Computed values

When Au3La2Sb (Fmmm) is calculated with r2SCAN, the volume is 25.4 Å³ per atom.

When Ta4Pt2C3 (P-3m1) is calculated with r2SCAN, the volume is 13.1 Å³ per atom.

We ran r2SCAN on GaO32Ti15 (C2) and found that its volume is 10.2 Å³ per atom.

We ran r2SCAN on In3GaP4 (P3m1) and found that its volume is 24.4 Å³ per atom.

We ran PBEsol on TaTi2 (P6_3/mmc) and found that its volume is 16.5 Å³ per atom.

We ran PET-OMat-S (machine-learned potential) on AuKS2 (P4/mbm) and found that its volume is 26.0 Å³ per atom.

When BrITi (R3m) is calculated with HSE06+D3, the volume is 28.5 Å³ per atom.

When ordered MoGe0.5Si1.5 (P4/mmm) is calculated with SCAN, the volume is 13.7 Å³ per atom.

We ran r2SCAN on BiLa3O6 (R-3) and found that its volume is 18.1 Å³ per atom.

We ran r2SCAN+U on MgO7V3 (Pnma) and found that its volume is 12.0 Å³ per atom.

When Ti3Pd2PtIn3 (P-62m) is calculated with r2SCAN, the volume is 17.6 Å³ per atom.

We ran revPBE on Cl3HgTl (Pnma) (remark: it relaxed far from the starting structure) and found that its volume is 43.6 Å³ per atom.

When ZnTiN2 (I-42d) is calculated with r2SCAN, the volume is 12.0 Å³ per atom.

We ran LDA on Ag2GeHgTe4 (I-4) (+0.75% isotropic strain within the (001) plane) and found that its volume is 30.5 Å³ per atom.

We ran r2SCAN+rVV10 on AgCeCl6Tl (P-31c) and found that its volume is 30.7 Å³ per atom.

We ran SevenNet-l3i5 (machine-learned potential) on Ga2S2Te (I41md) (+1% uniaxial strain along [100]) and found that its volume is 27.3 Å³ per atom.